BaIr₂Al₉ in No. 191 by PBEsol -> square-wire resistivity ρ (w = 8 nm, T = 300 K) 38.3 uOhm cm
Ti₄TaC₂N₃ in No. 166 by r2SCAN -> density ρ 7.31 g cm⁻³, energy above the convex hull of competing phases 18 meV per atom, cohesive energy Ec 7.14 eV atom⁻¹, total DOS at the Fermi energy 0.35 per eV per atom
LiZr2N3 in C2/m, gap: HSE06, wavelength: 589, thickness: 500 by PBE with spin-orbit coupling, by independent particles and with the shift to HSE06's gap -> ε∞ (IPA+SOC) 9.13
Ba₂PCl in No. 62 by r2SCAN+rVV10 -> density ρ 4.15 g cm⁻³, energy above the convex hull of competing phases 47 meV per atom, cohesive energy Ec 4.28 eV atom⁻¹ [measured: Ba2PCl (anti-α-NaFeO2 type, R-3m): density = 4.01 g/cm³]